Formula & Symmetry & Theory & Average Bader volume of Ba [Å³] & Average Bader volume of Fe [Å³] & Average Bader volume of Ga [Å³] & Average Bader volume of Al [Å³] & Average Bader volume of O [Å³] \\
\hline
Ba$_{3}$Fe$_{2}$Ga$_{2}$Al$_{2}$O$_{12}$ & P2$_{1}$ & r²SCAN+U & 25.5 & 10.0 & 9.0 & 3.6 & 17.2 \\